According to DFT-r2SCAN, orthorhombic AlMg2PdPt2Zr3 (Amm2, No. 38) has a volume of the conventional unit cell of 333.5 Å³, a number of formula units Z of 2 and a volume per atom of 18.53 Å³.

At the DFT-PBEsol level, VSnH (P-6m2) shows a cell volume V of 37.01 Å³, a number of formula units Z of 1 and a volume per atom of 12.34 Å³.

At the PET-OMAD-S (machine-learned potential) level, orthorhombic Ba5SSe4 (Immm, No. 71) shows a conventional cell volume of 692.4 Å³, a number of formula units Z of 2 and a volume per atom of 34.62 Å³.

According to r2SCANh, hexagonal LiPSr (P-6m2, No. 187) has a conventional cell volume of 67.32 Å³ and a number of atoms in the cell of 3.

According to r2SCAN+rVV10, Tl2LaCl5 (Pnma) has a volume of the unit cell of 903.0 Å³ and a number of formula units Z of 4.

According to MS-B86bl, tetragonal AsCaNi4P2 (P4/mmm, No. 123) has a conventional cell volume (8 atoms) of 111.1 Å³.

According to DFT-PBE, monoclinic Al2GaN4Sc (Pm, No. 6) has a unit cell volume of 95.06 Å³, a number of atoms in the cell of 8 and a volume per atom of 11.88 Å³.

At the PBE+D3(BJ) level, AlIn3N4 (P3m1) shows a unit cell volume of 116.4 Å³ and a number of atoms in the cell of 8.

At the r2SCAN+U level, monoclinic BaFe4O7Y (C2, No. 5) shows a unit cell volume (Z = 2) of 358.0 Å³.

At the MS2 level, Heusler MgPd2Sb shows a volume of the conventional unit cell (Z = 4) of 267.8 Å³ and a volume per atom of 16.73 Å³.

According to PET-OMAD-S (machine-learned potential), ZnS (P6222) has a unit cell volume of 104.0 Å³, a number of formula units Z of 3 and a volume per atom of 17.34 Å³.

According to r2SCAN+rVV10, LiRh2Sb (Fm-3m) has a cell volume of 228.5 Å³ and a number of formula units Z of 4.

At the MACE-MPA-0 (machine-learned potential) level, tetragonal HfO6Sr2Ti (I4/m, No. 87) shows a volume of the conventional unit cell of 261.7 Å³ and a number of formula units Z of 2.

At the DFT-PBE level, rhombohedral F3V (R-3c, No. 167) shows a cell volume (hexagonal axes, Z = 6) of 326.2 Å³.

According to DFT-r2SCAN, tetragonal CMo4Ta (P4/mmm, No. 123) has a unit cell volume of 173.6 Å³ and a number of atoms in the cell of 12.

At the rVV10 level, KInS2 (C2/c) shows a cell volume of 1820 Å³ and a number of atoms in the cell of 64.